Computed values

According to PET-OMAD-S (machine-learned potential), VZrTi2N2 in Amm2 has a lowest Γ-point phonon frequency excluding acoustic modes (imaginary reported as negative) of 135.5 cm^-1.